- chalcopyrite BeSiN2 [I-42d], Si on N's site: HSE06 (-/0) level relative to the valence band maximum 3.63 eV, (-/0) level's depth below the conduction band minimum 1.23 eV
- Rb2TlVOF5 [I4mm]: r2SCAN+U hole effective mass m_h* in the (001) plane 27 m_e
- FrGdZnSe₃ [Cmcm, No. 63]: r2SCAN+rVV10 electron effective mass along a 1.0 m_e, electron mass parallel to the c-axis 1.6 m_e, effective electron mass in the b direction 3.4 m_e
- Bi₂GeTe₄ [R-3m, No. 166]: r2SCAN's bands fitted to HSE06's (with spin-orbit coupling) E_g of the adopted band structure in HSE06 with spin-orbit interaction 0.07 eV
- Sr₄SnTe₅ [I4/mmm, No. 139]: r2SCAN+rVV10 shifted to the HSE06 gap refractive index n (λ → ∞) 3.00, electronic contribution to the dielectric constant 9.01, Δn (long-wavelength limit) 0.498, birefringence at 589 nm 0.933, direct absorption onset at α = 1 μm⁻¹ 1.22 eV
- Ag2CdSnSTe3 [Cm], -1% uniaxial strain along [010]: PBEsol elastic strain energy 0.400 meV per atom, σ_uniaxial (tensile > 0) -0.422 GPa
- Cr₆MnFe [P4/mmm, No. 123]: r2SCAN with spin–orbit coupling spin-only magnetisation 0.12 T
- Ta₅W [C2/m, No. 12]: r²SCAN Ta 5d partial density of states at the Fermi level per eV per Ta atom 0.91, W 5d partial density of states at the Fermi level per eV per W atom 0.66